Calculated properties

Compound  Space group  Case  Method  Remark  Result
magnesium ditelluride  Pnnm  -  r2SCAN+rVV10  -  rigidity modulus 20.2 GPa; Young's modulus 52.2 GPa; Poisson's coefficient ν 0.29; theoretical density 5.15 g cm⁻³; bulk modulus B 41.7 GPa; A_U 1.2
HfScS3  P2_1/m  -  DFT-r2SCAN  -  average atomic basin volume of scandium from Bader analysis 10.4 Å³; average atomic basin volume of hafnium from Bader analysis 12.8 Å³; average atomic basin volume of sulfur from Bader analysis 27.2 Å³
Pd3KRb4F12  Im-3m  -  DFT-r2SCAN  -  N(E_F) 0.34 per eV per atom
HgKSe  -  (001) surface slab, about 7 Å thick (on the ordered crystal's own axes), with Tl for the outermost K  DFT (LDA)  -  CBM depth below vacuum 4.11 eV
UInTl2S4  P2/m  -  r2SCAN+rVV10  -  cell volume per atom 25.7 A^3/atom
ZnLaSi  P-6m2  +1% biaxial strain in the (0001) plane  DFT-HSE06  -  lowest zone-center optical phonon frequency (negative if imaginary) 115.2 cm^-1
orthorhombic CuSrO2  -  -3% biaxial strain in the (010) plane, other dimensions held  r2SCAN+SOC  doubtful: a missing or small moment may come from starting with too little spin, or none  N(E) within ~0.2 eV of E_F 0.167 states/eV per atom
GeNb2O6  C2/c  -  DFT-r2SCAN  -  high-frequency dielectric constant ε_∞ (r2SCAN) 6.05
NiAgCu2  P2/m  +2% biaxial strain in the (100) plane, other dimensions held  DFT-HSE06  -  calculated band-gap energy 0.00 eV
Al2Ga2N3Sb  C2  -  PET-OMAD-S (machine-learned potential)  -  lowest zone-center optical phonon frequency (negative if imaginary) 118.4 cm^-1
NbSn3  Imm2  -  DFT-r2SCAN  -  400–700 nm absorption cross section per volume of a sphere in water in the small-particle limit 7.5 μm²/μm³; 700–1350 nm absorption cross section per volume of a sphere in water in the small-particle limit 4.4 μm²/μm³
ordered Hg0.5Cd0.5Se0.5S0.5  R3m  electron carriers  HSE06 with spin–orbit coupling  -  largest ratio of power factor to scattering time at 300 K 1.0 ×10¹⁰ W/(m K² s); largest ratio of power factor to scattering time at 600 K 2.9 ×10¹⁰ W/(m K² s); largest ratio of power factor to scattering time at 900 K 5.3 ×10¹⁰ W/(m K² s)